HSE06 hybrid DFT run on C28H22CuN4O6 (space group P-1, No. 2) finished: sizes of the largest moments within atomic spheres (Cu) = 0.75 μB
r2SCAN meta-GGA run on SrAu3Ge (space group P4/nmm, No. 129) finished: electrons per atom (filled shells, Au 5d) = 9.7, band centre from the Fermi level (filled shells, Au 5d) = -4.77 eV, electrons per atom (filled shells, Ge 4s) = 1.6, band centre from the Fermi level (filled shells, Ge 4s) = -9.20 eV, electrons per atom (filled shells, Ge 4p) = 3.4, band centre from the Fermi level (filled shells, Ge 4p) = -3.66 eV
r2SCAN meta-GGA run on Au2In2Sn (space group Cmcm, No. 63) finished: states at the Fermi level per eV per atom of its element (Au 5d) = 0.079, states at the Fermi level per eV per atom of its element (In 5s) = 0.085, states at the Fermi level per eV per atom of its element (In 5p) = 0.31, states at the Fermi level per eV per atom of its element (Sn 5s) = 0.072, states at the Fermi level per eV per atom of its element (Sn 5p) = 0.47
strained cells' levels (r2SCAN, without spin-orbit coupling) run on CuGa3P2Se2 (space group P-4m2, No. 115) finished: holes' deformation potential = 1.8 eV
r2SCAN+rVV10 run on Ra2CeS4 (space group Pbam, No. 55) finished: energy above hull = 15 meV/atom, cohesive energy = 5.07 eV/atom, density = 5.47 g/cm³, formation energy with spin-orbit coupling = -2.216 eV/atom
r2SCAN meta-GGA run on Sr2PdGa10 (space group I4/mmm) finished: colour CIELAB (L*) = 81, colour CIELAB (a*) = -1, colour CIELAB (b*) = 0.00, colour CIELAB (C*) = 1
HSE06 hybrid DFT run on wurtzite BeO (space group P63mc), Li on Be's site next to a vacancy of Be (remark: Li_Be–v_Be(+2) can rearrange into a lower defect; the host may rearrange around Li_Be–v_Be(+2); Li_Be–v_Be can rearrange into a lower defect) finished: binding energy (positive if they attract) (Fermi level at the valence band's top) = 0.24 eV
r2SCAN with HSE06 band edges run on Rb2ZnH4 (space group Pnma), interstitial Li finished: transition level above valence band (+1/0) = 4.17 eV, transition level below conduction band (+1/0) = 1.02 eV